Calculated properties

Task: estimate the PBEsol result for Au5AgAl [P4/mmm].
Answer: room-temperature resistivity 7.0 uOhm cm

Task: estimate the r²SCAN shifted to the HSE06 gap result for trigonal BiScMoO₆ [P3̄1c].
Answer: computed E_onset − E_g 0.68 eV, direct optical absorption onset E_onset at 10 μm⁻¹ 2.95 eV, linear absorption coefficient (direct transitions, 589 nm) 0.00 per μm and theoretical maximum power conversion efficiency of a 0.5 μm thick solar cell from direct absorption 9.9 %

Q: What does PBEsol+DMFT at 600 K give for orthorhombic Sr₃CoNbO₇ [Aea2]?
A: The proportion of states on the magnetic ions at the poorer edge of the DMFT band gap, defined as 0 if the gap is absent or set by a broad band is 0.00 %.

Task: estimate the r²SCAN result for tetragonal TaFe₂B₂ [I4/mmm].
Answer: site-resolved magnetic moment (Fe) 2.16 μ_B and site-resolved magnetic moment (B) -0.04 μ_B